DFT results

## beta-Ga2O3, As at an interstitial site
HSE06 results
remark: further charges may be stable
relaxation energy E_rel (hole capture, initial charge 0): 1.28 eV
mean phonon energy ħω for hole capture at q = 0: 55 meV
HR factor S, lower limit (h⁺ capture, charge state 0): 23.3
crossing-point barrier for nonradiative multiphonon hole capture by the center in charge state 0: 0.93 eV
free-to-bound emission peak (radiative hole capture, initial q = 0): 2.19 eV